According to r2SCAN+D3(BJ)+SOC, Pt_Nb in CrB-type niobium monoboride (sublattice concentration 1/14) has a near-Fermi-level density of states (DOS, window half-width ≈ 0.4 eV) of 0.294 states/eV per atom.
At the DFT-r2SCAN level, CoRuNi2 in Pmm2 (Pmm2 ordering) shows a near-Fermi-level density of states (DOS, window half-width ≈ 0.4 eV) of 1.168 states/eV per atom, a spin polarisation near the Fermi level of -32.18 % and a highest spin moment of any atom of 1.903 μB.
At the DFT-PBEsol level, Ga_Al× in ordered CaGa0.5Al0.5 in Cmcm (periodic cell with 32 atoms) shows a near-Fermi-level density of states (DOS, window half-width ≈ 0.4 eV) of 0.623 states/eV per atom.
According to DFT-HSE06, Y2CuO4 in I4/mmm has a near-Fermi-level density of states (DOS, window half-width ≈ 0.4 eV) of 0.086 states/eV per atom.
According to OFR2, Rh2Ga2Ge in C2/m has a near-Fermi-level density of states (DOS, window half-width ≈ 0.4 eV) of 0.506 states/eV per atom.
At the vdW-DF-cx level, NbSnS3Se in P3m1 shows a near-Fermi-level density of states (DOS, window half-width ≈ 0.4 eV) of 0.356 states/eV per atom.
At the DFT-HSE06 level, Hf4ZnN2 in P21/m shows a near-Fermi-level density of states (DOS, window half-width ≈ 0.4 eV) of 0.243 states/eV per atom.
According to AM05, Co6TiSi4 in P-6m2 has a near-Fermi-level density of states (DOS, window half-width ≈ 0.4 eV) of 0.733 states/eV per atom.
According to DFT-PBEsol, Mn2CoNi9 in P-3m1 has a near-Fermi-level density of states (DOS, window half-width ≈ 0.4 eV) of 1.129 states/eV per atom, a spin polarisation near the Fermi level of -29.35 %, an arithmetic mean of the Voigt and Reuss shear moduli of 106.9 GPa, a Hill-averaged Young's modulus of 274.3 GPa, an elastic constant C11 of 379.0 GPa and an elastic constant C12 of 137.0 GPa.
According to r2SCAN+rVV10, W2CrTe4Se2 in P3m1 (AFM, alternating (10-10) planes) has a near-Fermi-level density of states (DOS, window half-width ≈ 0.4 eV) of 0.355 states/eV per atom and a highest spin moment of any atom of 2.639 μB.
According to DFT-HSE06, Ti2W2CoPt3Si8 in C2/m has a near-Fermi-level density of states (DOS, window half-width ≈ 0.4 eV) of 0.319 states/eV per atom.
According to LDA (VWN), Nb5Mn in Cmmm has a near-Fermi-level density of states (DOS, window half-width ≈ 0.4 eV) of 1.058 states/eV per atom.